Calculated properties

crystal; symmetry; method; result
tetragonal Ag2SnSbSe4; I4/mmm, tetragonal; r2SCAN+rVV10; "magnitude of e²qQ/h at the Sb site 32.5 MHz; highest-frequency Sb NQR line 9.76 MHz"
rhombohedral Li2CaMnCl6; R3, rhombohedral; r2SCAN+U; "distance to the convex hull 22 meV atom⁻¹; mass per unit volume 2.44 g/cc"